r²SCAN+U gives the (110) InV2O6 surface [P-1, no. 2] (terminated by 2 O, with 2 O and V2O beneath) an energy of occupied surface states above the valence band maximum of 0.17 eV and an azimuthally averaged tensile surface stress of 2.7 N/m.
r²SCAN+rVV10 predicts that the (100) Cs2Bi2MnS5 surface [Pnma, no. 62] (Cs-terminated, with Cs and S beneath) has an energy of occupied surface states above the valence band maximum of 0.28 eV, a surface LUMO depth below the bulk conduction band minimum of 0.23 eV and an azimuthally averaged tensile surface stress of -0.2 N/m.
r2SCAN meta-GGA predicts that the (010) MgNi4O5(O2)2 surface [P2/c, no. 13] (terminated by 2 O, with 2 O and Mg beneath) has an energy of occupied surface states above the valence band maximum of 0.15 eV and an azimuthally averaged tensile surface stress of -0.7 N/m.
r2SCAN meta-GGA gives the (001) cesium yttrium pyrophosphate surface [P21/c, no. 14] (O-terminated, with O and Cs beneath) an energy of occupied surface states above the valence band maximum of 0.59 eV and an azimuthally averaged tensile surface stress of 0.5 N/m.
r2SCAN meta-GGA predicts that the (010) silicon dioxide surface [Ibam, no. 72] (O-terminated, with Si beneath) has an energy of occupied surface states above the valence band maximum of 1.53 eV, a surface LUMO depth below the bulk conduction band minimum of 0.41 eV and an azimuthally averaged tensile surface stress of 0.4 N/m.
r2SCAN meta-GGA predicts that the (11-2) surface of BaSF [C2/m] (ending in F over BaS) has an energy of occupied surface states above the valence band maximum of 0.36 eV and an azimuthally averaged tensile surface stress of 0.7 N/m.
r2SCAN meta-GGA gives the (11-20) barium fluorosilicate surface [R-3m, no. 166] (terminated by 2 F, with BaSiF2 beneath) an energy of occupied surface states above the valence band maximum of 0.14 eV, a surface LUMO depth below the bulk conduction band minimum of 0.40 eV and an azimuthally averaged tensile surface stress of 0.7 N/m.
r2SCAN meta-GGA gives the (101) surface of SrSmCuS3 [Pnma] (ending in Cu over half a plane of S and S) (remark: 4f levels left out) an energy of occupied surface states above the valence band maximum of 0.89 eV and an azimuthally averaged tensile surface stress of 0.3 N/m.
r2SCAN meta-GGA gives the (010) BaSbF5 surface [Pbcm, no. 57] (terminated by 2 F, with Sb beneath) an energy of occupied surface states above the valence band maximum of 0.21 eV and an azimuthally averaged tensile surface stress of 0.1 N/m.
r²SCAN+rVV10 predicts that the (101) orthorhombic lead(II) chloride surface (Cl-terminated, with Pb beneath) has an energy of occupied surface states above the valence band maximum of 0.19 eV, a surface LUMO depth below the bulk conduction band minimum of 0.51 eV and an azimuthally averaged tensile surface stress of 0.4 N/m.